First-principles data

At the DFT (r2SCAN) level, Ga₈Co₅ (P4/mmm) shows a compression modulus of 129 GPa. According to DFT (LDA), Al₂Cd₂S₂Se₃ (P3̄m1) has a compression modulus of 43 GPa. At the DFT (r2SCAN) level, WTa₃ (Immm) shows a compression modulus of 227 GPa. According to DFT (r2SCAN), Y4MgPd (F-43m) has a compression modulus of 51 GPa. According to DFT (r2SCAN), Ni₃Sc₂Sr (P4/mmm) has a compression modulus of 77 GPa. At the DFT (r2SCAN) level, In₂CaSi₂O₈ (P2₁/c) shows a compression modulus of 81 GPa. At the DFT (r2SCAN) level, Bi₂LaO₆ (P3̄1m) shows a compression modulus of 110 GPa. According to DFT (r2SCAN), In₈Ag₄La (I4/mmm) has a compression modulus of 64 GPa. According to DFT-PBEsol, In4GaSb5 (I-4) has a compression modulus of 44 GPa. At the r²SCAN+U level, WMgLa₂O₆ (P1̄) shows a compression modulus of 153 GPa. Experiment gives CdGeAs2 (I-42d) a bulk modulus of 69.7 GPa. According to PET-MAD, Reuss's bound at 300 K, on a structure that the potential relaxed and DFT didn't, chalcopyrite cadmium germanium arsenide has a compression modulus of 60 GPa. According to DFT (r2SCAN), AlNi₆Co (Fm3̄m) has a compression modulus of 209 GPa. At the r²SCAN+rVV10 level, ZrLi₂Rb₂Se₄ (C222) shows a compression modulus of 19 GPa. According to r²SCAN+rVV10, TlRb₃I₄ (R3̄m) has a compression modulus of 14 GPa. According to DFT (r2SCAN), InNi₂La₂ (P4/mbm) has a compression modulus of 67 GPa. According to DFT (r2SCAN), Cr₂V₂C₃ (C2/m) has a compression modulus of 200 GPa. According to DFT (r2SCAN), RbSb2O4(PO4) (C2/c) has a compression modulus of 92 GPa. According to DFT (r2SCAN), TiYP (P4/nmm) has a compression modulus of 106 GPa. According to DFT (r2SCAN), Y₃GeOS (P2₁/m) has a compression modulus of 72 GPa. At the hybrid DFT (HSE06) level, MgPo (F-43m) shows a compression modulus of 32 GPa. At the DFT-PBEsol level, Cu₂TeSe₆ (P3̄1m) (lattice parameters set to Pd₂TeSe₆ values) shows a compression modulus of 65 GPa. At the r²SCAN+rVV10 level, CuYSrTe₂S (Cmcm) shows a compression modulus of 53 GPa. At the DFT (r2SCAN) level, Hf₃BN₂ (Cmcm) shows a compression modulus of 250 GPa. At the DFT (r2SCAN) level, YZr5 (P-62m) shows a compression modulus of 83 GPa.